First-principles data

Q: What does r2SCAN+rVV10 give for Ba3La3YTe8 in R-3m?
A: The volume is 39.4 Å³ per atom.

Q: What does PET-OMat-S (machine-learned potential) give for WHfTiO6 in P312?
A: The volume is 11.7 Å³ per atom.

Task: estimate the r2SCAN result for La₈CoRh₂Au in P2/m, #10.
Answer: mean Bader basin volume (La) 29.6 Å³, mean Bader basin volume (Co) 29.3 Å³, mean Bader basin volume (Rh) 36.0 Å³ and mean Bader basin volume (Au) 42.5 Å³

Q: What does r2SCAN give for BaGaPO in P3m1 (at 600 K)?
A: The frequency below which heat is carried (50%) is 49 cm-1 and the frequency below which heat is carried (90%) is 154 cm-1.

Task: estimate the r2SCAN+D4 result for a neutral phosphorus monovacancy (V(P)) (site 5 of 5) in Ga₆NP₅ in P3m1, #156 (48-atom cell) (remark: doubtful).
Answer: net spin moment of the cell 0.333 μB and largest spin moment on one atom 0.037 μB

Q: What does r2SCAN give for Y3Sc2SiTe5 in C2/m (+1.6% biaxial strain in the (010) plane, other dimensions held)?
A: The mean distance to the nearest neighbour is 2.923 Å, the shortest distance from Si to its first shell of neighbours is 2.775 Å and the longest distance from Si to its first shell of neighbours is 2.999 Å.

Task: estimate the r2SCAN result for CaRhPdGa₂ in I-4m2, #119.
Answer: states at the Fermi level per eV per atom of its element (Ca 3d) 0.32, states at the Fermi level per eV per atom of its element (Rh 4d) 0.39, states at the Fermi level per eV per atom of its element (Pd 4d) 0.12, states at the Fermi level per eV per atom of its element (Ga 4s) 0.058 and states at the Fermi level per eV per atom of its element (Ga 4p) 0.38

Q: What does r2SCAN give for ZrNbMn in I4mm, #107?
A: The states at the Fermi level per eV per atom of its element (Zr 4d) is 0.59, the states at the Fermi level per eV per atom of its element (Nb 4d) is 0.53 and the states at the Fermi level per eV per atom of its element (Mn 3d) is 0.43.

Q: What does LDA give for AuCu₄In in F-43m, #216?
A: The density of states within about 0.4 eV of the Fermi level is 0.330 states/eV per atom.

Task: estimate the r2SCAN result for TaFe₄Ru in F-43m, #216.
Answer: absorption of a small sphere in water (400 to 700 nm) 11 μm²/μm³ and absorption of a small sphere in water (700 to 1350 nm) 3.7 μm²/μm³

Q: What does r2SCAN give for NiFeS₄ in P2₁/c, #14?
A: The largest spin moment within a sphere is 1.23 μB, the mean spin splitting in the top 1 eV of filled states is 0.056 eV, the mean spin splitting in the bottom 1 eV of empty states is 0.047 eV and the best other order less best altermagnet is 33 meV per magnetic atom.

Task: estimate the HSE06 result for Na2SrCeF8 in I-4m2.
Answer: theoretical band gap 4.74 eV